Ti4Zn2O (titanium zinc oxide) in Fd-3m, cubic; r²SCAN; minimum Ti–O interatomic distance: 2.15 angstrom; minimum Ti–Zn interatomic distance: 2.54 angstrom
Ta2WB2 (tantalum tungsten boride) in P4/mbm, tetragonal, (100) surface, thickness t = 15.2 Å; AM05 (remark: doubtful: it includes the strain energy of another functional's geometry); surface energy per unit area: 4.21 J m-2
intermetallic La4Mg3Ga in P4/mmm, tetragonal; r²SCAN (remark: metallic, and in good metals electrons carry most of the heat); Pugh's ratio B/G: 2.01; longitudinal wave speed cL: 3.59 km/s; shear wave velocity: 1.96 km/s; mean acoustic wave velocity: 2.19 km/s; Debye temperature: 209 K; minimum lattice thermal conductivity κ_min: 0.43 W/m·K
SnPtS3Se in Cm, monoclinic, two-dimensional crystal, number of layers: 1; r²SCAN-L (remark: doubtful); CBM depth below vacuum: 4.71 eV
Pnnm PtGe2(010) on Cmc21 Si2N2O(100); r²SCAN+rVV10; shortest interatomic distance across the interface: 1.84 angstrom
TiSn2S2Se4 in C2/m, monoclinic, two-dimensional crystal, number of layers: 1; r²SCAN+D3(BJ); ΔEf: -0.65 eV per atom
CsKTlSb (cesium potassium thallium antimonide) in Amm2, orthorhombic; r²SCAN+rVV10; electron effective mass mn* (density of states): 1.3 m₀; electron effective density of states (Nc) at room temperature: 3.8e+19 cm⁻³; CB1–CB2 separation: 1.38 eV; hole mass: 0.88 m₀; hole DOS mass mdh: 2.1 m₀; effective density of states at the valence band edge at room temperature: 7.4e+19 cm⁻³
Y5NiTe4 in I4/m, on the lattice of Y5NiSe4; PBEsol+DMFT; maximum long-time d-shell magnetic moment in the paramagnetic phase: 0.007 Bohr magnetons; largest instantaneous d-shell magnetic moment: 1.019 Bohr magnetons; quasiparticle mass renormalisation: 1.014
Sr2MnZn2As2O2 in I4/mmm, tetragonal; r²SCAN+SOC; magneto-crystalline anisotropy energy density K_MCA: -0.13 MJ/m³; magnetocrystalline energy: -0.13 meV per magnetic atom
Cs2Ag2UTe4 in C2/m; r²SCAN+rVV10 shifted to the HSE06 gap; refractive index at 589 nm for light polarized nearly perpendicular to the ab plane: 2.75; principal refractive index at 589 nm (3° from a): 3.21; b-axis refractive index at 589 nm: 3.45
Sc6AlN7 (scandium aluminum nitride) in C2/m, monoclinic, (001) surface, thickness t = 13.8 Å; HSEsol; calculated band gap: 1.38 eV
cubic LiRhO2, conduction electrons; r²SCAN+SOC; Seebeck coefficient S at T = 600 K and doping concentration 1e+18 cm⁻³: -749 μV K⁻¹; Seebeck coefficient S at T = 600 K and doping concentration 1e+19 cm⁻³: -551 μV K⁻¹; Seebeck coefficient S at T = 600 K and doping concentration 1e+20 cm⁻³: -354 μV K⁻¹; Seebeck coefficient S at T = 600 K and doping concentration 1e+21 cm⁻³: -168 μV K⁻¹
YSnF7 (yttrium tin fluoride) in P21/c, monoclinic, Sb_{Sn}, in the growth limit that most favours this defect; r²SCAN with HSE06 band edges; defect formation energy ΔHD,q (q = +1, EF = EV): -4.41 eV; defect formation energy ΔHD,q (q = -1, EF = EV): 6.00 eV
NaRh(CO3)2 in R-3, rhombohedral; r²SCAN; r2SCAN Eg w/o SOC: 2.36 eV
intermetallic Sc4CoNi2Cu in R-3m, rhombohedral; r²SCAN; bulk modulus K: 104 GPa
argyrodite-type Ag7AsS6, structure relaxed at the r²SCAN level; HSE06; calculated band gap: 1.53 eV
intermetallic MnCuZn6 in P4/mmm, tetragonal; PBEsol+DMFT; maximum long-time d-shell magnetic moment in the paramagnetic phase: 2.785 Bohr magnetons; largest instantaneous d-shell magnetic moment: 3.045 Bohr magnetons
LaIn2Ga2 in I4/mmm; r²SCAN; In quadrupolar coupling magnitude: 118 MHz; In NQR frequency ν_NQR (highest line): 19.6 MHz; electric field gradient Vzz at Ga: 1.64 ×10²¹ V/m²; quadrupole asymmetry parameter for gallium: 0.00; Ga quadrupolar coupling magnitude: 6.77 MHz; Ga NQR frequency ν_NQR (highest line): 3.39 MHz
Y2Rh3Ga in R-3m; r²SCAN; C11: 229 GPa; C12: 74.3 GPa; C13: 106 GPa; C33: 251 GPa; C44: 33.4 GPa; C14: 12.6 GPa
ordered AlGe0.5Si0.5As in P3m1, trigonal; r²SCAN; net magnetic moment μ: 0.00 μB per atom
amorphous Si58H42 at 1.839 g/cm³; r²SCAN (remark: a learned potential made the glass); static relative permittivity εr: 8.904
ZrWMn4 in F-43m; SevenNet-l3i5 (machine-learned potential); speed of sound (longitudinal, polycrystalline): 5.135 km/s; S-wave velocity of the polycrystalline material: 1.527 km/s; elastic Debye temperature θD: 217.6 K
intermetallic La4In3Sn in Pmm2, orthorhombic; r²SCAN; magnitude of ms(La) with SOC: 0.15 Bohr magnetons; total spin magnetization with SOC: 1.70 μB per formula unit
B35Fe65 amorphous alloy; r²SCAN (remark: a learned potential made the glass); density d: 7.03 g cm⁻³